Computed values

| Compound | Space group | Method | Result |
|---|---|---|---|
| ordered HgBeS$_{1.5}$Se$_{0.5}$ | #156 | SevenNet-l3i5 (machine-learned potential) | cell volume 168.4 Å³; number of atoms in the cell 8 |
| CaSrTiZrO$_{6}$ | #216 | SevenNet-l3i5 (machine-learned potential) | cell volume 529.9 Å³; number of formula units Z 4 |
| intermetallic FePd$_{7}$ | #139 | DFT-r2SCAN | cell volume 234.6 Å³; number of atoms in the cell 16; volume per atom 14.66 Å³ |
| NbSi$_{4}$C$_{2}$Ge$_{3}$ | #44 | DFT-r2SCAN | cell volume (20 atoms) 329.1 Å³; volume per atom 16.46 Å³ |
| ScHI$_{2}$ | #160 | PET-OMat-S+D3(BJ) (machine-learned potential) | cell volume (hexagonal axes, Z = 3) 275.0 Å³ |
| ordered TiI2.5Br0.5 | Amm2 | r2SCAN+U+rVV10 | cell volume (16 atoms) 576.2 Å³; volume per atom 36.01 Å³ |
| Au$_{2}$SnSb$_{2}$ (gold tin antimonide) | #12 | PET-OMAD-S (machine-learned potential) | cell volume 235.1 Å³; number of atoms in the cell 10; volume per atom 23.51 Å³ |
| intermetallic FeIr$_{2}$Pt | #119 | DFT-r2SCAN | cell volume 112.6 Å³; number of atoms in the cell 8 |
| YNiAl4Ga2 | R-3m | DFT-PBEsol | cell volume (hexagonal axes) 438.9 Å³; number of formula units Z 3 |
| Ag$_{2}$HgSiSe$_{4}$ | #31 | DFT-PBEsol | cell volume (Z = 2) 401.4 Å³; volume per atom 25.09 Å³ |
| Li3OI | P63/mmc | r2SCAN+rVV10 | cell volume 176.0 Å³; number of atoms in the cell 10 |
| ordered Ta$_{0.5}$Nb$_{0.5}$As$_{0.5}$P$_{0.5}$ | #44 | DFT-PBE | cell volume (8 atoms) 134.9 Å³ |